1. K2Na3B3 (P4/mmm), no spin: r²SCAN atomic volume 33 Å^3/atom
2. calcium magnesium sulfide CaMg5S6 (C2/m), at 600 K: r²SCAN a-axis κ_ph within one 100 nm crystallite 2.8 W/(m K), intragrain lattice thermal conductivity along b for a grain size of 100 nm 2.6 W/(m K), lattice thermal conductivity along the c axis within a single 100 nm grain 2.8 W/(m K)
3. C2As2F12N2Te4 (P2_1/c), at 4 GPa: LDA calculated bandgap 1.3 eV
4. titanium tantalum selenide TiTaSe (P4/nmm): r²SCAN+rVV10 net magnetic moment μ 0.0 μ_B/atom
5. intermetallic Zr2CoAu (P4/mmm): r²SCAN atomic volume 18 Å^3/atom
6. Cu2Ga2Te3S (C2), vanadium substituting for Cu: r²SCAN+rVV10 with HSE06 band edges ZPL energy for hole capture by the 0 charge state 1.19 eV, lattice reorganization energy λ (h⁺ capture, initial q = 0) 0.11 eV, luminescence peak if a centre of charge 0 captures a hole radiatively 1.08 eV, emission bandwidth at 300 K for hole capture by a center of charge 0 0.18 eV
7. intermetallic SrHg (Pm-3m): SCAN DOS within ~0.2 eV of E_F 0.626 states/eV per atom, mean magnitude of the group velocity on the Fermi surface 6.856 10⁵ m/s
8. ScZrCSe (P-6m2): r²SCAN formation enthalpy -1.4 eV per atom